Simulation summary

Q: What does PBEsol give for GaZnTa4C2 (space group No. 187)?
A: The formation energy per atom is -0.51 eV atom⁻¹.

Q: What does r2SCAN give for LiScC2N4 (space group No. 60)?
A: The formation energy per atom is -0.85 eV atom⁻¹.